Simulation summary

Ca5 Se4 Te1 (I4/m), at 300 kelvin by r²SCAN+rVV10 -> lattice thermal conductivity along the a axis within a single 100 nm grain 4.5 W/m-K, intragrain lattice thermal conductivity along b for a grain size of 100 nm 4.5 W/m-K, c-axis κ_ph within one 100 nm crystallite 5.7 W/m-K
Li4CrO(PO4)2 (P-1) by r²SCAN+U -> computed E_g 0.4 eV
Ca3 Ge3 Mo2 O12 (Ia-3d) by r²SCAN+U -> maximum phonon wavenumber 816 cm⁻¹, ⟨ω_ph⟩ 376 cm⁻¹, equivalent Debye temperature for the first phonon frequency moment 720 K, widest gap in the phonon density of states 113 cm⁻¹, zero-point vibrational energy (ZPVE) 69.8 meV atom⁻¹, specific heat at constant volume at 298 K 0.518 kJ/(kg K)
Nb1 O4 V1 (C2/m) by r²SCAN+U -> mean on-site force constant Φ_ii of Nb 548 N/m, mean on-site force constant Φ_ii of V 299 N/m, mean on-site force constant Φ_ii of O 224 N/m
Dy6 Ni2 Sn1 (Immm) by r2SCAN -> Dy 5d PDOS per atom integrated over occupied states 2.1, mean energy of the filled dysprosium 5d states measured from the Fermi level -1.68 eV, Ni 3d PDOS per atom integrated over occupied states 8.8, mean energy of the filled nickel 3d states measured from the Fermi level -2.14 eV, Sn 5s PDOS per atom integrated over occupied states 1.4, mean energy of the filled tin 5s states measured from the Fermi level -7.81 eV
Cu1 F5 Ni1 (P-1) by r2SCAN -> mean atomic volume 12 Å3/atom
Ir9 Sc1 Ti2 (P4/mmm) by r2SCAN (remark: metallic, and in good metals electrons carry most of the heat) -> Pugh's ratio B/G 1.88, v_l 5.35 km s⁻¹, sound velocity v_T (shear mode) 2.99 km s⁻¹, Debye velocity 3.33 km s⁻¹, Debye temp. 406 K, theoretical minimum κ_L 1.1 W/m-K
NbCoGe (F-43m) by r2SCAN -> static dielectric constant 32
As3 Ba2 Cd2 (C2/m) by r²SCAN+SOC (remark: The undoped crystal's own electrons and holes change the coefficient by 10 μV/K or more up to 10¹⁹ per cm³ at 600 K and up to 10¹⁹ at 900 K, and the second set's often at heavier doping and lower temperature too. Those values, of which some even have their sign reversed, hang on the gap, and on giving electrons and holes the same relaxation time. r2SCAN usually makes a gap too narrow. HSE06 gives these bands a gap of 0.65 eV) -> intrinsic thermopower along the most conductive direction at room temperature 79 μV K⁻¹, intrinsic thermopower along the most conductive direction at 600 K 49 μV K⁻¹, intrinsic thermopower along the most conductive direction at 900 K 36 μV K⁻¹, intrinsic Seebeck coefficient along the second most conductive axis at room temperature -320 μV K⁻¹, intrinsic Seebeck coefficient along the second most conductive axis at 600 K -162 μV K⁻¹, intrinsic Seebeck coefficient along the second most conductive axis at 900 K -112 μV K⁻¹
Co1 Cu3 Ni4 (Cmm2) by PBEsol+DMFT -> largest long-lived d-shell local moment in the paramagnetic state 1.358 μB, maximum short-time (τ = 0) d-shell moment 1.755 μB, quasiparticle mass enhancement factor m*/m_b 3.097
Fe2NiIr5 (I4/mmm) by r2SCAN (remark: metallic, and in good metals electrons carry most of the heat) -> Pugh's ratio B/G 1.87, v_l 5.32 km s⁻¹, sound velocity v_T (shear mode) 2.97 km s⁻¹, Debye velocity 3.31 km s⁻¹, Debye temp. 415 K, theoretical minimum κ_L 1.1 W/m-K
indium oxybromide/bismuth selenide bilayer by r²SCAN+rVV10 with HSE06 band edges (remark: this method failed a lab check: barrier for holes) -> band offset VBM(bottom layer) − VBM(top layer) 1.61 eV
C24H28B2N16O2Sr (P-1) by r²SCAN+rVV10 shifted to the HSE06 gap -> long-wavelength refractive index 1.66, ε_inf 2.76, refractive index at a wavelength of 589 nm 1.69, birefringence in the long-wavelength limit 0.043, optical birefringence at 589 nm 0.047, Abbe's number 35
cubic Pd16S7(110)/cubic carbon(110) interface by r²SCAN+rVV10 -> closest atomic contact across the interface 1.88 Å
Bi1 La3 O7 (Cmcm) by r2SCAN -> stiffness coefficient c44 75.8 GPa, stiffness coefficient c55 62.0 GPa, stiffness coefficient c66 62.5 GPa
Au1 Ba6 Pd3 (P21/m) by r2SCAN -> Ba 5d partial density of states at the Fermi level per eV per Ba atom 0.71, Pd 4d partial density of states at the Fermi level per eV per Pd atom 0.046, Au 5d partial density of states at the Fermi level per eV per Au atom 0.032
perovskite LuMnO3, at 600 kelvin by r²SCAN+U -> phonon frequency below which 50% of the heat is carried 68 cm⁻¹, phonon frequency below which 90% of the heat is carried 447 cm⁻¹
Cu2 F2 S1 Se1 Sr2 (P4mm) by r2SCAN -> position of the strongest Raman peak 96 cm⁻¹, area % of the strongest Raman peak 43, scattering efficiency of the most intense Raman band 630 ×10⁻⁹ per cm per sr, Raman efficiency summed over all modes 1500 ×10⁻⁹ per cm per sr, Tr(ε_∞)/3 5.11
Ag1 Mn4 S8 (F-43m) by HSE06 -> computed E_g 0.0 eV
Fe2 Rh1 Ta1 (I4/mmm), same cell size and shape as CrFe2Rh by vdW-DF-cx+SOC -> computed E_g 0.0 eV
In3Ga5Se5S3 (P3m1), -0.75% biaxial strain in the (0001) plane by r²SCAN+D3(BJ) -> strain component in the direction normal to (0001) 0.441 %
O19 Y2 Zr8 (P-4m2) by GW (G0W0@r²SCAN) -> computed smallest direct band-gap energy E_g,dir 4.02 eV, renormalisation factor Z at the valence-band maximum 0.77, Z factor at the conduction band edge 0.84, computed SOC-corrected band gap 3.87 eV, computed minimum direct band gap with spin-orbit coupling 4.02 eV; vs measured: Zr0.8Y0.2O1.9 (alloy, Fm-3m): optical gap 6.0 eV (direct allowed transition fit; aerosol-assisted CVD film, Tauc plot)
FeCo2Pt9 (P4/mmm) by r2SCAN -> magnetisation μ_0M 0.73 T, spin polarization P at the Fermi energy -8 %
Ga1 O12 Sc6 Y1 (R-3) by r2SCAN -> average electronic part of the relative permittivity 4.175, zero-frequency electronic refractive index (directional average) 2.043, Δn (n_e − n_o) -0.009
C7H8N4Te (P21) by HSE06+D3 -> unit-cell parameter a 4.505 Å, b-axis length 5.685 Å, c 17.49 Å, mass density 2.046 g/cc, mean nearest-neighbor separation 1.207 Å, angle β between the conventional lattice vectors a and c 88.74 degrees
VTe3 (Cmcm) by r²SCAN+rVV10 -> mean V Bader volume 11.1 Å^3, mean Te Bader volume 29.9 Å^3
Bi1 Cs3 O6 Sb2 (P-3m1) by HSE06 -> computed smallest direct band-gap energy E_g,dir 2.30 eV, computed SOC-corrected band gap 1.63 eV, computed minimum direct band gap with spin-orbit coupling 1.63 eV
Hf2 Zr1 (Cmcm) by r2SCAN (remark: metallic, and in good metals electrons carry most of the heat) -> Pugh's ratio B/G 1.93, v_l 4.04 km s⁻¹, sound velocity v_T (shear mode) 2.24 km s⁻¹, Debye velocity 2.49 km s⁻¹, Debye temp. 262 K, theoretical minimum κ_L 0.59 W/m-K
Hf1 I6 In2 (R-3) by r²SCAN+rVV10 shifted to the HSE06 gap -> computed energy difference ΔE (absorption onset minus band gap) 0.09 eV, lowest photon energy with direct absorption coefficient α_dir ≥ 10 μm⁻¹ 2.60 eV, direct-transition absorption coefficient α(589 nm) 0.00 per μm, theoretical maximum power conversion efficiency of a 0.5 μm thick solar cell from direct absorption 10.8 %
Ag1 Ba2 Cu1 Sb2 (P-3m1), (2,2) superlattice by PBEsol -> E_f -0.7 eV atom⁻¹
B4 Fe3 O12 Pa1 (P1) by HSE06 -> computed E_g 1.4 eV
Al3 Ca2 Cr1 (P63/mmc) by r2SCAN -> calcium electric field gradient (V_zz) 1.38 ×10²¹ V/m², Ca-site field-gradient asymmetry parameter 0.19, absolute value of the nuclear quadrupole coupling constant of calcium 1.36 MHz, highest-frequency Ca NQR line 0.291 MHz, chromium electric field gradient (V_zz) -0.88 ×10²¹ V/m², Cr-site field-gradient asymmetry parameter 0.70